Computed values

compound & space group & theory & result \\
\hline
S4 Tl1 Y1 & I4/mcm & r2SCAN+rVV10 & compression modulus 53 GPa \\
Ge3 Ir1 Sr1 & I4mm & r²SCAN & compression modulus 95 GPa \\
neodymium oxytungstate & P2$_1$2$_1$2$_1$ & r²SCAN & B/G 2.34; longitudinal acoustic velocity 5.32 km s⁻¹; transverse elastic wave velocity v$_t$ 2.77 km s⁻¹; average sound velocity 3.10 km s⁻¹; Debye temperature (Θ$_D$) 381 K; κ$_{min}$ 1.0 W/m-K \\
Pt5InSb & P4/mmm & r²SCAN & Drude plasma frequency 2.89 eV; √⟨v_F²⟩ 5.60 ×10⁵ m/s; product of electrical resistivity ρ and carrier mean free path λ 35.5 ×10⁻¹⁶ Ω m²; min. plasma freq. 2.69 eV; maximum Drude plasma frequency 3.25 eV; ρλ product along the best axis 32.3 ×10⁻¹⁶ Ω m² \\